DFT results

* SrIrAl₂ in R3m: r2SCAN absorption cross section per particle volume (C_abs/V) for a small sphere immersed in water, 400 to 700 nm 29 μm²/μm³, absorption cross section per particle volume (C_abs/V) for a small sphere immersed in water, 700 to 1350 nm 6.2 μm²/μm³
* CoIrSe₆ in P1̄: r2SCAN absorption cross section per particle volume (C_abs/V) for a small sphere immersed in water, 400 to 700 nm 9.9 μm²/μm³, absorption cross section per particle volume (C_abs/V) for a small sphere immersed in water, 700 to 1350 nm 2.8 μm²/μm³
* Sr₂CoFeO₆ in Cmmm: r²SCAN+U absorption cross section per particle volume (C_abs/V) for a small sphere immersed in water, 400 to 700 nm 26 μm²/μm³, absorption cross section per particle volume (C_abs/V) for a small sphere immersed in water, 700 to 1350 nm 11 μm²/μm³
* LaPtIn₅ in P4/mmm: r2SCAN absorption cross section per particle volume (C_abs/V) for a small sphere immersed in water, 400 to 700 nm 15 μm²/μm³, absorption cross section per particle volume (C_abs/V) for a small sphere immersed in water, 700 to 1350 nm 4.8 μm²/μm³
* ZrMoZn₄ in F4̄3m: r2SCAN absorption cross section per particle volume (C_abs/V) for a small sphere immersed in water, 400 to 700 nm 10 μm²/μm³, absorption cross section per particle volume (C_abs/V) for a small sphere immersed in water, 700 to 1350 nm 4.7 μm²/μm³
* Au6ZnGa2 in C2/m: r2SCAN absorption cross section per particle volume (C_abs/V) for a small sphere immersed in water, 400 to 700 nm 16 μm²/μm³, absorption cross section per particle volume (C_abs/V) for a small sphere immersed in water, 700 to 1350 nm 2.3 μm²/μm³
* NbSn2 in Fddd: r2SCAN absorption cross section per particle volume (C_abs/V) for a small sphere immersed in water, 400 to 700 nm 11 μm²/μm³, absorption cross section per particle volume (C_abs/V) for a small sphere immersed in water, 700 to 1350 nm 5.7 μm²/μm³
* YPd₈Pt₄ in I4/mmm: r2SCAN absorption cross section per particle volume (C_abs/V) for a small sphere immersed in water, 400 to 700 nm 15 μm²/μm³, absorption cross section per particle volume (C_abs/V) for a small sphere immersed in water, 700 to 1350 nm 3.5 μm²/μm³
* La₄ScZn in P4/mmm: r2SCAN absorption cross section per particle volume (C_abs/V) for a small sphere immersed in water, 400 to 700 nm 17 μm²/μm³, absorption cross section per particle volume (C_abs/V) for a small sphere immersed in water, 700 to 1350 nm 4.0 μm²/μm³
* Ca₃Zn₄P₂ in P6̄2m: r2SCAN absorption cross section per particle volume (C_abs/V) for a small sphere immersed in water, 400 to 700 nm 12 μm²/μm³, absorption cross section per particle volume (C_abs/V) for a small sphere immersed in water, 700 to 1350 nm 2.5 μm²/μm³
* CoNiRh in Imm2: r2SCAN absorption cross section per particle volume (C_abs/V) for a small sphere immersed in water, 400 to 700 nm 11 μm²/μm³, absorption cross section per particle volume (C_abs/V) for a small sphere immersed in water, 700 to 1350 nm 2.9 μm²/μm³
* Ta₂Ru₃Zn in P4/mmm: r2SCAN absorption cross section per particle volume (C_abs/V) for a small sphere immersed in water, 400 to 700 nm 7.5 μm²/μm³, absorption cross section per particle volume (C_abs/V) for a small sphere immersed in water, 700 to 1350 nm 2.7 μm²/μm³
* Ca₂Pt₂Sn in Immm: r2SCAN absorption cross section per particle volume (C_abs/V) for a small sphere immersed in water, 400 to 700 nm 24 μm²/μm³, absorption cross section per particle volume (C_abs/V) for a small sphere immersed in water, 700 to 1350 nm 6.6 μm²/μm³
* PrRu₄P₁₂ in Im3̄: r2SCAN absorption cross section per particle volume (C_abs/V) for a small sphere immersed in water, 400 to 700 nm 5.2 μm²/μm³, absorption cross section per particle volume (C_abs/V) for a small sphere immersed in water, 700 to 1350 nm 1.6 μm²/μm³
* Mg5PdAg6 in Immm: r2SCAN absorption cross section per particle volume (C_abs/V) for a small sphere immersed in water, 400 to 700 nm 19 μm²/μm³, absorption cross section per particle volume (C_abs/V) for a small sphere immersed in water, 700 to 1350 nm 1.4 μm²/μm³
* CaNbGe₃ in P6₃/mmc: r2SCAN absorption cross section per particle volume (C_abs/V) for a small sphere immersed in water, 400 to 700 nm 12 μm²/μm³, absorption cross section per particle volume (C_abs/V) for a small sphere immersed in water, 700 to 1350 nm 4.5 μm²/μm³